crystal, symmetry, case, functional, remark, result
SrCaMgAsP, Cmc21, -, r2SCAN+rVV10, -, calculated least direct gap 1.66 eV
SnHg2STe2, C2/m, on the lattice of SnPb2STe2, GGA-PBEsol, -, calculated band gap 0.0 eV
YAmN2, R-3m, -, r²SCAN, -, field gradient Vzz (Y) 0.16 ×10²¹ V/m²; field gradient's asymmetry (Y) 0.00; field gradient Vzz (N) -0.06 ×10²¹ V/m²; field gradient's asymmetry (N) 0.00; quadrupole coupling size (N) 0.028 MHz; highest NQR line (N) 0.021 MHz
rhombohedral O8Se2SrTl2, No. 166, -, r²SCAN, -, "electrons per atom (filled shells, Tl 6s) 1.8; band centre from the valence band top (filled shells, Tl 6s) -1.79 eV; electrons per atom (filled shells, Tl 6p) 0.5; band centre from the valence band top (filled shells, Tl 6p) -2.90 eV; electrons per atom (filled shells, Se 4p) 1.4; band centre from the valence band top (filled shells, Se 4p) -5.18 eV"
rhombohedral NaNp3Rb4S8, No. 166, -, r2SCAN+rVV10, -, mean Bader charge (Rb) 0.80 e; mean Bader charge (Na) 0.86 e; mean Bader charge (Np) 2.01 e; mean Bader charge (S) -1.26 e
4H-SiC, P63mc, "In on C's site, site 2b at 1/3 2/3 0.44", r2SCAN with HSE06 band edges, further charges may be stable, zero phonon line (hole capture at charge -1) 2.23 eV; relaxation energy (hole capture at charge -1) 0.31 eV; mean phonon energy (hole capture at charge -1) 82 meV; lower bound on the Huang Rhys factor (hole capture at charge -1) 3.8; classical barrier to nonradiative capture (hole capture at charge -1) 2.94 eV; emission peak if radiative (hole capture at charge -1) 1.92 eV
rhombohedral Ba3MoO6, No. 148, -, HSE, -, calculated band gap 3.8 eV
rhombohedral Bi2GeS2Te2, No. 160, -, vdW-DF3-opt1, -, lowest optical phonon at the zone centre (negative if imaginary) 33.40 cm⁻¹
tetragonal Nb5Sn2Ti, No. 115, -, r²SCAN, -, mean spins with what they induce (Ti) 1.18 μB
monoclinic H4LiRbZn, No. 11, -, r2SCAN shifted to the HSE06 gap, -, refractive index at long wavelengths 1.75; electronic permittivity 3.07; refractive index at 589 nm 1.79; birefringence at long wavelengths 0.029; birefringence at 589 nm 0.034; Abbe number 25
rhombohedral GaInO4Zn, No. 160, "titanium at the gallium position, in the growth that favours it most", r2SCAN with HSE06 band edges, further charges may be stable, formation energy with Fermi level in mid gap -1.07 eV
tetragonal AlMgScTe4, No. 82, -0.5% uniaxial strain along [110], HSE, -, "calculated smallest direct gap 2.482 eV; energy relative to the unstrained cell 0.099 meV/atom; uniaxial stress, positive in tension -0.179 GPa"
tetragonal Bi2NiRuZr2, No. 122, -, r2SCAN + spin-orbit coupling, "The undoped crystal's own electrons and holes change the coefficient by 10 μV/K or more up to 10¹⁸ per cm³ at 600 K and up to 10¹⁹ at 900 K, and the second set's often at heavier doping and lower temperature too. Those values, of which some even have their sign reversed, hang on the gap, and on giving electrons and holes the same relaxation time. HSE06 gives these bands a gap of 0.67 eV", undoped carriers of each sign (300 K) 7.7e+14 per cm³; undoped carriers of each sign (600 K) 5e+17 per cm³; undoped carriers of each sign (900 K) 6.8e+18 per cm³
Li(NH3)B3H8, Cc, -, r2SCAN+rVV10, -, nearest neighbours (N–H) 1.02 Å; nearest neighbours (B–H) 1.20 Å; nearest neighbours (Li–H) 1.86 Å
rhombohedral Br6CsU, No. 166, -, r2SCAN+U, -, electron density of states mass 9.4 m_e; effective density of conduction states at 300 K 7.2e+20 per cm³; distance to the next conduction band of its spin 0.00 eV; hole mass 1.5 m_e; hole density of states mass 1.6 m_e; effective density of valence states at 300 K 5e+19 per cm³
tetragonal AgBaFTe, No. 129, -, r2SCAN+rVV10, -, calculated least direct gap 2.09 eV; calculated band gap with spin-orbit coupling 1.89 eV
rhombohedral N8Pm5Sm3, No. 166, -, HSE, 4f levels left out, calculated least direct gap 0.63 eV
trigonal As2C2HfV3, No. 156, -, r²SCAN, -, bulk modulus 203 GPa
CsTlTiCl6, P312, -, HSE, -, calculated band gap 2.9 eV
ErS on InGaP2(001), -, -, r2SCAN with HSE06 band edges, this method failed its lab check; 4f levels left out, electron barrier 0.88 eV; hole barrier 0.85 eV
orthorhombic Cr3Mo2W, No. 65, -, r²SCAN, -, "electrons per atom (filled shells, W 5d) 4.9; band centre from the Fermi level (filled shells, W 5d) -3.10 eV; electrons per atom (filled shells, Mo 4d) 5.2; band centre from the Fermi level (filled shells, Mo 4d) -3.01 eV; electrons per atom (filled shells, Cr 3d) 5.1; band centre from the Fermi level (filled shells, Cr 3d) -2.33 eV"
hexagonal In3Sb2Te, No. 194, -, PET-MAD-S 1.6 (machine-learned potential), -, elastic constant C44 10.69 GPa; Poisson's ratio (Hill average) 0.371; longitudinal speed of sound in a polycrystal 3.141 km/s; transverse speed of sound in a polycrystal 1.422 km/s; elastic Debye temperature 155.7 K
tetragonal CeRh2Si2, No. 139, -, r²SCAN, -, resistivity times mean free path along worst axis 26.5 ×10⁻¹⁶ Ω m²
GdCrTeO6, P-31c, -, r2SCAN+U, -, shear modulus 75 GPa; Young's modulus 193 GPa
tetragonal AlCuGeS4, No. 82, -, r²SCAN, -, bulk modulus 51 GPa
monoclinic Ba4Cl2PSb, No. 10, -, r2SCAN+rVV10 shifted to the HSE06 gap, -, refractive index at 589 nm (along b) 2.58; refractive index at 589 nm (at 7° from c) 2.76; refractive index at 589 nm (nearly perpendicular to the bc plane) 2.80
tetragonal CsS4Y, No. 125, -, r2SCAN+rVV10, -, mean electron mass 0.62 m_e
Mg3Co2In7, C2/c, -, r²SCAN, -, states at the Fermi level 0.35 per eV per atom
Fm-3m PbTe(100) on F-43m InSb(100), -, -, r2SCAN+rVV10, -, work of separation 0.678 J/m²; shortest distance across 3.15 Å; interface dipole -0.102 eV
Au6Cu, I4/mmm, -, HSE, "doubtful: the cells may differ in a second way, such as a distortion that only some of them made, so their differences needn't come from the stated change", energy of formation 0.0 eV/atom
monoclinic As3Mg2PSi2, No. 5, -, HSE, doubtful: it includes the strain energy of another functional's geometry, energy of mixing from MgSiP2 and MgSiAs2 in the I-42d structure 2.561 meV/atom
cubic Cu4RuTa, No. 216, -, SevenNet-l3i5 (machine-learned potential), -, volume 13 Å³/atom